When Mg6SO3Se2 (P1) (+3% biaxial strain in the (100) plane) is calculated with DFT-r2SCAN, the static permittivity is 9.